Computed values

According to rigid-ion Morse (force field), SnSi₂O₆ [C2] has a unit cell volume (Z = 2) of 266.8 Å³. At the r²SCAN level, Ti₂CoAl [R3m] (remark: doubtful) shows a unit cell volume (hexagonal axes) of 180.3 Å³ and a number of atoms in the cell of 12. According to MACE-MPA-0 (machine-learned potential), MnFe₃Pt₂Pd₂ [Pmmm] has a unit cell volume (Z = 1) of 112.9 Å³ and a volume per atom of 14.12 Å³. At the GGA-PBE level, HfZr₂NbN₄ [I-4m2] shows a unit cell volume of 188.2 Å³ and a number of atoms in the cell of 16. According to PBEsol+D3(BJ), Ba₂MgS₂I₂ [I4/mmm] has a unit cell volume of 413.3 Å³ and a number of atoms in the cell of 14. According to PET-MAD-S 1.6 (machine-learned potential), Ge₃Si [P6₃mc] has a unit cell volume of 177.0 Å³ and a number of atoms in the cell of 8. At the r²SCAN+rVV10 level, Sr2GaSbO6 [I4/m] shows a unit cell volume of 241.8 Å³ and a number of formula units Z of 2. According to r²SCAN+rVV10, YRhBi [F-43m] has a unit cell volume of 287.9 Å³ and a number of formula units Z of 4. At the r²SCAN level, K₂SeCl₂Br₄ [I4/m] shows a unit cell volume of 548.7 Å³ and a number of formula units Z of 2. According to PET-MAD-S 1.6 (machine-learned potential), La₃CdAl₃Ge₂ [P-62m] has a unit cell volume (Z = 1) of 215.1 Å³. At the r²SCAN level, niccolite (nickel arsenide) shows a unit cell volume of 56.32 Å³, a number of formula units Z of 2 and a volume per atom of 14.08 Å³. At the r²SCAN level, Ni6SiGe [Fm-3m] shows a unit cell volume of 343.2 Å³, a number of atoms in the cell of 32 and a volume per atom of 10.72 Å³. At the MEAM (force field) level, Ti3Co [Immm] (remark: doubtful: it relaxed to a cell whose proportions differ from the given one's by over 8%) shows a unit cell volume of 119.8 Å³ and a number of formula units Z of 2. According to r²SCAN+rVV10, Sc₂BiO [P6₃/mmc] has a unit cell volume of 139.2 Å³ and a number of atoms in the cell of 8. According to MS-PBEl, NbCdGa₂ [P4/mmm] has a unit cell volume of 67.70 Å³, a number of formula units Z of 1 and a volume per atom of 16.93 Å³. According to PBEsol+D3, hexagonal zinc telluride [P6₃mc] has a unit cell volume of 112.4 Å³, a number of formula units Z of 2 and a volume per atom of 28.10 Å³.